With r2SCAN with HSE06 band edges, we obtain for Fe replacing Zn in P2 S8 Zn3 (P-4n2, #118) (Wyckoff site 4h, x = 0, y = 0.5, z = 0.02, growth conditions giving the lowest defect formation energy) (remark: further charges may be stable) a formation energy with Fermi level in mid gap of 0.34 eV.
With r2SCAN, we obtain for Be4 Co1 Ga1 (F-43m, #216) a volume of 8.8 Å³/atom.
Calculations on the (10-10) face of Fe1 Ga2 Hf6 (P-62m, #189) (Hf-terminated, with Ga beneath) with r2SCAN yield a tensile surface stress averaged over directions of -0.2 N/m.
With r2SCAN+SOC, we obtain for conduction electrons in Ga1 O6 Sb1 Sn1 (P-31c, #163) a Seebeck coefficient at 300 K (doping 1e+18 per cm³) of -299 μV/K, a Seebeck coefficient at 300 K (doping 1e+19 per cm³) of -125 μV/K and a Seebeck coefficient at 300 K (doping 1e+20 per cm³) of -32 μV/K.
With r2SCAN, we obtain for Pt1 Ru1 Sn2 Ta2 (I-42d, #122) a rms displacement at 298 K (Ta, c) of 0.057 Å, a rms displacement at 298 K (Ta, perpendicular to c) of 0.058 Å, a rms displacement at 298 K (Ru, c) of 0.057 Å, a rms displacement at 298 K (Ru, perpendicular to c) of 0.058 Å, a rms displacement at 298 K (Pt, c) of 0.060 Å and a rms displacement at 298 K (Pt, perpendicular to c) of 0.060 Å.
Calculations on Sr on Y's site in Sr6Y2Al4O15 (C2) with r2SCAN with HSE06 band edges (remark: further charges may be stable) yield an emission width at 300 K (electron capture at charge 0) of 0.67 eV.
Calculations on In3GaTeSe3 (R3m) (-1.6% uniaxial strain along [11-20]) with rev-vdW-DF2 yield an energy relative to the unstrained cell of 1.338 meV/atom and a uniaxial stress, positive in tension of -0.857 GPa.
Calculations on As replacing S in gudmundite (FeSbS) with r2SCAN with HSE06 band edges yield an emission width at 300 K (electron capture at charge 0) of 0.25 eV.
Calculations on Al2 Hf1 Sc5 (Pbam, #55) with r2SCAN yield a resistivity times mean free path along worst axis of 26.4 ×10⁻¹⁶ Ω m² and a spin polarisation of current of -22 %.
With r2SCAN, we obtain for La2MgAl (Imm2) a quadrupole coupling size (Al) of 5.09 MHz and a highest NQR line (Al) of 1.40 MHz.
Calculations on Bi3 Cu1 S6 Sr1 (Pmc21, #26) with r2SCAN yield a strongest infrared line of 108 cm-1, a strongest infrared line's intensity of 990 km/mol, a total infrared intensity of 7269 km/mol and a highest polar longitudinal frequency of 300 cm-1.
Calculations on TiSi2 on ZnTe(110) with r2SCAN yield an interface energy of 1.39 J/m².
Calculations on AgIn3As2Se2 (P-4m2) with r2SCAN yield an energy of formation of -0.46 eV/atom.
With r2SCAN, we obtain for Co4 Ga5 Ir1 (P4/mmm, #123) an interband ε2 (0.5 eV) of 39, an interband ε2 (0.75 eV) of 25, an interband ε2 (1 eV) of 21, an interband ε2 (1.25 eV) of 19, an interband ε2 (1.5 eV) of 18 and an interband ε2 (2 eV) of 16.
Calculations on Ba1 Bi1 O6 Pb1 Ta1 (Cm, #8) with r2SCAN+rVV10 yield a mean electron mass of 0.61 m_e.
Calculations on PtCuAsS2 (Cmc21) with r2SCAN yield a density of states within about 0.2 eV of the Fermi level of 0.067 states/eV per atom.